Calculated properties

* orthorhombic LiMg$_2$AlTe$_4$ (space group Pmn2$_1$): HSEsol ΔE$_f$ -0.92 eV per atom